First-principles data

Y$_{3}$Rh$_{2}$Al$_{9}$ (space group Immm, orthorhombic) | r²SCAN | distance to the convex hull 68 meV/atom | cohesive energy 4.69 eV atom⁻¹ | Fermi-level density of states 0.28 per eV per atom | bare electronic specific heat coefficient γ 9.4 mJ/(mol K²) | ρ$_{calc}$ 4.65 g/cc
Sc$_{6}$OsZn$_{5}$ (space group Cmmm, orthorhombic) | r²SCAN | distance to the convex hull 0.0 meV/atom | cohesive energy 3.76 eV atom⁻¹ | Fermi-level density of states 0.65 per eV per atom | bare electronic specific heat coefficient γ 18.4 mJ/(mol K²) | ρ$_{calc}$ 6.02 g/cc | ΔH$_{f}$ (incl. SOC) -0.452 eV atom⁻¹
La2Rh4GaAs3 (space group P-4m2) | r²SCAN | distance to the convex hull 51 meV/atom | cohesive energy 5.15 eV atom⁻¹ | Fermi-level density of states 0.63 per eV per atom | bare electronic specific heat coefficient γ 14.9 mJ/(mol K²) | ρ$_{calc}$ 8.82 g/cc
ZrFe$_{4}$Ge$_{6}$ (space group I-42m, tetragonal) | r²SCAN | distance to the convex hull 160 meV/atom | cohesive energy 4.39 eV atom⁻¹ | Fermi-level density of states 0.06 per eV per atom | bare electronic specific heat coefficient γ 1.5 mJ/(mol K²) | ρ$_{calc}$ 7.66 g/cc
LaAu$_{2}$AlSi (space group P4/nmm, tetragonal) | r²SCAN | distance to the convex hull 0.0 meV/atom | cohesive energy 4.61 eV atom⁻¹ | Fermi-level density of states 0.35 per eV per atom | bare electronic specific heat coefficient γ 4.15 mJ/(mol K²) | ρ$_{calc}$ 9.69 g/cc | ΔH$_{f}$ (incl. SOC) -0.834 eV atom⁻¹
Ni$_{7}$Ag (space group Fm-3m, cubic) | PBEsol+DMFT | Sommerfeld coefficient 173.12 mJ/(mol K²)
Ti$_{4}$C$_{2}$AsS (space group P-6m2, hexagonal) | r²SCAN | distance to the convex hull 8 meV/atom | cohesive energy 6.19 eV atom⁻¹ | Fermi-level density of states 0.41 per eV per atom | bare electronic specific heat coefficient γ 7.76 mJ/(mol K²) | ρ$_{calc}$ 5.20 g/cc
La$_{5}$ZnGe$_{2}$ (space group I4/mcm, tetragonal) | r²SCAN | distance to the convex hull 70 meV/atom | cohesive energy 4.20 eV atom⁻¹ | Fermi-level density of states 0.77 per eV per atom | bare electronic specific heat coefficient γ 14.56 mJ/(mol K²) | ρ$_{calc}$ 6.40 g/cc
Eu$_{3}$Au$_{2}$ (space group R-3, rhombohedral) | r²SCAN | distance to the convex hull 0.0 meV/atom | cohesive energy 3.42 eV atom⁻¹ | Fermi-level density of states 0.73 per eV per atom | bare electronic specific heat coefficient γ 8.65 mJ/(mol K²) | ρ$_{calc}$ 9.50 g/cc | ΔH$_{f}$ (incl. SOC) -0.762 eV atom⁻¹
CuInSTe (space group I212121) | PET-OMAD-S (machine-learned potential) | lowest optical-branch frequency at the BZ center (negative for an imaginary mode) 51.80 cm⁻¹ | coefficient of linear expansion at 300 K averaged over the three principal axes 7.512 ppm/°C | heat-capacity-weighted average of the mode Grüneisen parameters at 300 K 0.830 | isobaric heat capacity at 300 K 95.12 J/(mol K) | S at 298.15 K 157.60 J/(mol K)
Mg$_{14}$CrAl (space group P-6m2, hexagonal) | r²SCAN | distance to the convex hull 69 meV/atom | cohesive energy 1.90 eV atom⁻¹ | Fermi-level density of states 0.38 per eV per atom | bare electronic specific heat coefficient γ 14.4 mJ/(mol K²) | ρ$_{calc}$ 2.02 g/cc
Y$_{2}$GaBi (space group Cmcm, orthorhombic) | r²SCAN+rVV10 | distance to the convex hull 62 meV/atom | cohesive energy 4.46 eV atom⁻¹ | Fermi-level density of states 0.35 per eV per atom | bare electronic specific heat coefficient γ 3.24 mJ/(mol K²) | ρ$_{calc}$ 6.87 g/cc | ΔH$_{f}$ (incl. SOC) -0.890 eV atom⁻¹